formula & symmetry & case & theory & remark & result \\
\hline
Ba2HfTe2S2 & I4/mmm, tetragonal & - & HSE06 + spin-orbit coupling & - & S (undoped, τ ∝ 1/DOS, 300 K) 352 μV/K; S (undoped, τ ∝ 1/DOS, 600 K) -43 μV/K; S (undoped, τ ∝ 1/DOS, 900 K) -152 μV/K \\
YMgNi & C2/m, monoclinic & - & r2SCAN & - & absorption cross section per particle volume (C_abs/V) for a small sphere immersed in water, 400 to 700 nm 20 μm²/μm³; absorption cross section per particle volume (C_abs/V) for a small sphere immersed in water, 700 to 1350 nm 5.4 μm²/μm³ \\
Ag6HfF12 & R-3, rhombohedral & - & r2SCAN & - & volume scaling exponent of the magnetic moment 0.02; bulk modulus (K) 60.3 GPa \\
InGaF4 & P21/c, monoclinic & V_{In}⁰ center & r2SCAN & - & total magnetic moment change ΔM upon vacancy formation 0.00 μB \\
Ba2PtNiO6 & Fm-3m, cubic & - & r2SCAN & - & E_form -1.74 eV atom⁻¹ \\
B4C & Cm, monoclinic & V_{B} center, 2a site at (0.69, 0, 0.81) & r2SCAN with HSE06 band edges & further charges may be stable & ZPL (e⁻ capture at q = 0) 2.45 eV; Franck–Condon shift for electron capture at charge 0 0.51 eV; mean phonon energy Eph for capture of an electron by the 0 charge state 47 meV; Huang–Rhys factor S (lower bound, electron capture, q = 0) 10.9; classical electron capture barrier for charge state 0 1.86 eV; emission maximum assuming radiative electron capture by a center of charge 0 1.95 eV \\
a-B5Co74Fe11Y10 & - & - & r2SCAN & a learned potential made the glass & constant-volume specific heat (harmonic approximation, 100 K) 0.238 J/(g K); constant-volume specific heat (harmonic approximation, 150 K) 0.313 J/(g K); constant-volume specific heat (harmonic approximation, 200 K) 0.352 J/(g K); constant-volume specific heat (harmonic approximation, 250 K) 0.374 J/(g K); constant-volume specific heat (harmonic approximation, 300 K) 0.387 J/(g K); constant-volume specific heat (harmonic approximation, 400 K) 0.401 J/(g K) \\
Li2PdO2(001)/InSbS3(001) interface & - & - & r2SCAN+rVV10 with HSE06 band edges & - & valence band offset of Li2PdO2 with respect to InSbS3 0.18 eV; conduction band offset of Li2PdO2 with respect to InSbS3 1.27 eV \\
KLuP2O7 & P21/c, monoclinic & - & r2SCAN & - & upper limit of the phonon spectrum 1243 cm⁻¹; highest zone-center longitudinal optical phonon frequency 1243 cm⁻¹; arithmetic mean of the phonon frequencies 462 cm⁻¹; Debye temperature from the mean lattice vibrational frequency 886 K; width of the largest phonon bandgap 152 cm⁻¹; vibrational zero-point energy 85.9 meV per atom \\
Ga4PAsSb2 & Amm2, orthorhombic & at p = 1 GPa & TPSS & doubtful: the gap is so narrow that the bands may be crossed or inverted & computed smallest valence-to-conduction band gap at the same k-point 0.087 eV \\
SnTe & P3m1, trigonal & - & mBEEF & - & near-Fermi-level density of states (DOS, window half-width ≈ 0.2 eV) 0.095 states/eV per atom \\
keithconnite (Pd20Te7) & - & (11-23)-oriented surface & r2SCAN+rVV10 & - & surface energy 1.23 J/m^2 \\
Sn2O(CN2) & Pccn & holes & HSE06 + spin-orbit coupling & - & Seebeck coefficient at 300 K and a carrier concentration of 1e+18 cm⁻³ 433 μV/K; Seebeck coefficient at 300 K and a carrier concentration of 1e+19 cm⁻³ 240 μV/K; Seebeck coefficient at 300 K and a carrier concentration of 1e+20 cm⁻³ 86 μV/K; Seebeck coefficient at 300 K and a carrier concentration of 1e+21 cm⁻³ 24 μV/K \\
Sr(NO3)2 & Pa-3, cubic & p-type conduction & HSE06 + spin-orbit coupling & The holes are so heavy that they may hop rather than move in bands, which the calculation assumes & maximum power factor divided by relaxation time at 300 K 12 ×10¹⁰ W/(m K² s); maximum power factor divided by relaxation time at 600 K 11 ×10¹⁰ W/(m K² s); maximum power factor divided by relaxation time at 900 K 9.8 ×10¹⁰ W/(m K² s) \\
Nb3Ru4Cu & I4/mmm, tetragonal & - & HISS & - & computed band gap 0.00 eV \\
CaZrO3 & R-3c, rhombohedral & (10-11)-oriented surface, top layer a half-occupied layer of CaO, then O, from the bulk band edges & HSE06 & - & CBM depth below vacuum 1.21 eV \\
Bi4CdS7 & Cm, monoclinic & - & r2SCAN+rVV10 & - & hole effective mass mh* at 14° from [100] 0.52 m_e; hole mass along the b-axis 0.54 m_e; mh* (14° from c*) 1.1 m_e \\
BaIn2F8 & C2/m, monoclinic & conduction-band electrons & r2SCAN + spin-orbit coupling & - & Seebeck coefficient at 600 K and a carrier concentration of 1e+18 cm⁻³ -491 μV/K; Seebeck coefficient at 600 K and a carrier concentration of 1e+19 cm⁻³ -296 μV/K; Seebeck coefficient at 600 K and a carrier concentration of 1e+20 cm⁻³ -122 μV/K \\
Cu2ZnSiSe4 & I-42m & at 300 K & r2SCAN & - & frequency at 50% cumulative lattice thermal conductivity for 100 nm grains 48 cm⁻¹; frequency at 90% cumulative lattice thermal conductivity for 100 nm grains 97 cm⁻¹ \\
LiHgPu2O8 & Cmmm, orthorhombic & - & r2SCAN+U & - & E_form -2.05 eV atom⁻¹ \\
Ca2Pt3InGa4 & P-4m2, tetragonal & V_{Ga}⁰ center (site 3 of 3), supercell of 30 atoms & r2SCAN & - & mean outward displacement of first-shell atoms from the defect site -0.306 Å; maximum host-atom displacement 1.801 Å \\
KMnF4·H2O & C2/c, monoclinic & - & r2SCAN+U & - & shear elastic modulus 12.0 GPa; Young's modulus (Y) 31.5 GPa; Poisson's coefficient ν 0.31; crystallographic density Dx 2.93 g/cm3; bulk modulus (K) 24.5 GPa; universal anisotropy index A^U 2.8 \\
Ba3Sn2O7 & Cmmm, orthorhombic & - & HSE06 & - & E_form -2.31 eV atom⁻¹ \\
SiO2 & I-42d, tetragonal & p-type conduction & r2SCAN + spin-orbit coupling & - & maximum power factor divided by relaxation time at 300 K 16 ×10¹⁰ W/(m K² s); maximum power factor divided by relaxation time at 600 K 31 ×10¹⁰ W/(m K² s); maximum power factor divided by relaxation time at 900 K 36 ×10¹⁰ W/(m K² s) \\
Ti3CrTe8 & R-3m, rhombohedral & Cr_{Ti}⁰ center, supercell of 24 atoms & HSE06 & - & net spin magnetisation per cell 8.3 μB; maximum local spin moment 3.331 μB \\
C5H13ClN2O2S & P21/m, monoclinic & - & r2SCAN+rVV10 & - & energy above the hull (EAH) 175 meV per atom; cohesive energy 4.06 eV atom⁻¹; crystallographic density Dx 1.59 g/cm3 \\
LaCu3Cr4O12 & Im-3, cubic & - & r2SCAN+U & - & Young's modulus (Y) 312 GPa \\
Sr2AuZn3Sn4 & P-4m2, tetragonal & - & r2SCAN & - & CIE 1976 lightness 80; CIE a* -2; CIELAB b* 0.00; CIELAB chroma C* 2 \\
Sc2Mo3O12 & Pbcn & O vacancy, site 8d at 0.24 0.32 0.49, in the growth that favours it most & r2SCAN with HSE06 band edges & further charges may be stable & defect formation energy at mid-gap 0.60 eV \\
Ba2ZrGeO6 & Fm-3m, cubic & - & r2SCAN & - & C11 295 GPa; C12 115 GPa; C44 120 GPa \\
Ca3SiO5 & P4/nmm, tetragonal & - & r2SCAN & - & ΔE vs. competing phases 19 meV per atom \\
TaRh6Pt5 & Cmmm, orthorhombic & - & r2SCAN & - & PDOS(EF) of tantalum 5d orbitals per eV per atom of Ta 0.32; PDOS(EF) of rhodium 4d orbitals per eV per atom of Rh 1.28; PDOS(EF) of platinum 5d orbitals per eV per atom of Pt 0.81 \\